Simulation summary

- palmierite-type Ba3V2O8, chlorine incorporated on the oxygen sublattice, 6c site (0, 0, 0.33): hybrid DFT (HSE06) (0/+) defect level above the top of the valence band 3.22 eV, (0/+) defect level below the bottom of the conduction band 2.17 eV
- ordered ZnTe0.5Se0.5 [P3m1], hydrogen interstitial defect: DD-RSH-CAM (-/+) defect level above the top of the valence band 1.12 eV, (-/+) defect level below the bottom of the conduction band 0.84 eV
- GeSi3 [P-4m2], P on Ge's site: r2SCAN with HSE06 band edges (remark: further charges may be stable) (0/+) defect level above the top of the valence band 0.90 eV, (0/+) defect level below the bottom of the conduction band 0.03 eV
- Sr5CaAl2O8F2 [Fmm2], chromium incorporated on the aluminum sublattice: r2SCAN with HSE06 band edges (2+/3+) defect level above the top of the valence band 0.56 eV, (2+/3+) defect level below the bottom of the conduction band 5.43 eV, (+/2+) defect level above the top of the valence band 1.57 eV, (+/2+) defect level below the bottom of the conduction band 4.42 eV, (0/+) defect level above the top of the valence band 3.27 eV, (0/+) defect level below the bottom of the conduction band 2.73 eV
- GaVO4 [Cmcm], magnesium incorporated on the gallium sublattice: DD-RSH-CAM (remark: further charges may be stable) (-/0) defect level above the top of the valence band 1.68 eV, (-/0) defect level below the bottom of the conduction band 4.64 eV
- luzonite-type In0.25Ga0.75N, hydrogen interstitial defect: r2SCAN with HSE06 band edges (0/+) defect level above the top of the valence band 2.13 eV, (0/+) defect level below the bottom of the conduction band 0.02 eV
- BeGeN2 [Pna2_1], chromium incorporated on the germanium sublattice: r2SCAN with HSE06 band edges (2-/-) defect level above the top of the valence band 4.44 eV, (2-/-) defect level below the bottom of the conduction band 0.59 eV
- cubic ZnS, iron incorporated on the zinc sublattice: hybrid DFT (HSE06) (0/+) defect level above the top of the valence band 0.66 eV, (0/+) defect level below the bottom of the conduction band 2.71 eV, (-/0) defect level above the top of the valence band 3.22 eV, (-/0) defect level below the bottom of the conduction band 0.15 eV [experiment: ZnS (phase not stated): defect level above the valence band 1.75 eV (for Fe, single donor (0/+)), defect level above the valence band 2.01 eV (for Fe, donor (0/+), substitutional on cation site)]
- Zn2Ge2AsP3 [C2], iron incorporated on the zinc sublattice: hybrid DFT (HSE06) (-/0) defect level above the top of the valence band 1.30 eV, (-/0) defect level below the bottom of the conduction band 0.50 eV
- ordered BaSe0.25S0.75 [Cmmm], interstitial selenium: r2SCAN+rVV10 with HSE06 band edges (+/2+) defect level above the top of the valence band 0.63 eV, (+/2+) defect level below the bottom of the conduction band 2.37 eV, (0/+) defect level above the top of the valence band 0.74 eV, (0/+) defect level below the bottom of the conduction band 2.25 eV
- BiGeTe3 [P-31m], arsenic incorporated on the tellurium sublattice: hybrid DFT (HSE06) (-/0) defect level above the top of the valence band 0.01 eV, (-/0) defect level below the bottom of the conduction band 0.74 eV
- θ-Al2O3 [C2/m], Hf on Al's site next to Si on Al's site: DFT (r2SCAN) (0/2+) defect level above the top of the valence band 4.04 eV, (-/0) defect level above the top of the valence band 5.19 eV, (2-/-) defect level above the top of the valence band 5.53 eV
- InAsS3 [Cmc2_1], gadolinium incorporated on the indium sublattice: hybrid DFT (HSE06) (remark: 4f levels left out) (2-/0) defect level above the top of the valence band 1.44 eV, (2-/0) defect level below the bottom of the conduction band 0.05 eV
- Ca2MgWO6 [P21/c], Gd on Ca's site: r2SCAN with HSE06 band edges (remark: further charges may be stable; Its formation energy is below zero at every Fermi level, so either the crystal takes up this defect in bulk, or a competing phase that would limit it isn't listed, or that is only the error of Gd's chemical potential; 4f levels left out) (0/+) defect level above the top of the valence band 3.94 eV, (0/+) defect level below the bottom of the conduction band 0.91 eV
- Ba8Al10O5(BO3)12 [P-1], beryllium incorporated on the boron sublattice, site multiplicity 2, Wyckoff letter i, coordinates 0.32, 0.15, 0.09: hybrid DFT (HSE06) (remark: further charges may be stable) (0/+) defect level above the top of the valence band 0.48 eV, (0/+) defect level below the bottom of the conduction band 5.77 eV, (-/0) defect level above the top of the valence band 1.06 eV, (-/0) defect level below the bottom of the conduction band 5.19 eV
- YCuW2O8 [P-1], zirconium incorporated on the yttrium sublattice: r2SCAN with HSE06 band edges (remark: further charges may be stable) (0/+) defect level above the top of the valence band 1.68 eV, (0/+) defect level below the bottom of the conduction band 0.68 eV
- Ti2Rh2SbAs [Pm], C on As's site, site 1a at 0.25 0 0.24: DD-RSH-CAM (0/+) defect level above the top of the valence band 0.08 eV, (0/+) defect level below the bottom of the conduction band 1.27 eV, (-/0) defect level below the bottom of the conduction band 1.16 eV
- ordered GeTe0.5Se0.5 [R3m], interstitial selenium: hybrid DFT (HSE06) (remark: further charges may be stable) (-/0) defect level above the top of the valence band 0.01 eV, (-/0) defect level below the bottom of the conduction band 0.44 eV, (2-/-) defect level above the top of the valence band 0.04 eV, (2-/-) defect level below the bottom of the conduction band 0.41 eV
- LiCa7Ge3H3 [Pnma], promethium incorporated on the calcium sublattice, Wyckoff 8d, x = 0.18, y = 0.12, z = 0.55: r2SCAN with HSE06 band edges (remark: 4f levels left out) (0/+) defect level above the top of the valence band 1.23 eV, (0/+) defect level below the bottom of the conduction band 0.01 eV
- Sr2ZnBiP [P2_1/m], oxygen incorporated on the phosphorus sublattice: r2SCAN+rVV10 with HSE06 band edges (0/+) defect level above the top of the valence band 0.41 eV, (0/+) defect level below the bottom of the conduction band 0.42 eV, (-/0) defect level above the top of the valence band 0.60 eV, (-/0) defect level below the bottom of the conduction band 0.23 eV
- zincblende CdS [F-43m], interstitial cadmium: DD-RSH-CAM (remark: further charges may be stable) (+/2+) defect level above the top of the valence band 2.57 eV, (+/2+) defect level below the bottom of the conduction band 0.11 eV, (0/+) defect level above the top of the valence band 2.66 eV, (0/+) defect level below the bottom of the conduction band 0.03 eV
- Ga2TeS2 [Cc], missing gallium atom, on the 4a site, fractional coordinates 0, 0.07, 0: hybrid DFT (HSE06) (remark: further charges may be stable) (3-/2-) defect level above the top of the valence band 1.92 eV, (3-/2-) defect level below the bottom of the conduction band 0.61 eV
- Ag2Al2TeSe3 [C2], nitrogen incorporated on the tellurium sublattice: r2SCAN+rVV10 with HSE06 band edges (-/0) defect level above the top of the valence band 0.09 eV, (-/0) defect level below the bottom of the conduction band 2.10 eV
- wurtsalt ZnZrN2, zinc on the nitrogen site, Wyckoff 1c, x = 2/3, y = 1/3, z = 0.19: hybrid DFT (HSE06) (2-/-) defect level above the top of the valence band 2.72 eV, (2-/-) defect level below the bottom of the conduction band 0.49 eV, (3-/2-) defect level above the top of the valence band 3.00 eV, (3-/2-) defect level below the bottom of the conduction band 0.21 eV